Al2 Be1 N4 Si1 in Pc was studied in at 0 K, r2SCAN, where its largest clamped Pockels coefficient r equals 1.78 pm/V, its largest clamped n³r over the permittivity along the field equals 1.73 pm/V and its clamped n³r in the best direction equals 16.1 pm/V.